Calculated properties

According to r2SCANh, V2H [P42/mnm] has a unit cell volume of 57.06 Å³ and a number of atoms in the cell of 6.
According to r²SCAN, Ga3AlN4 [Cm] has a cell volume of 178.7 Å³ and a number of formula units Z of 2.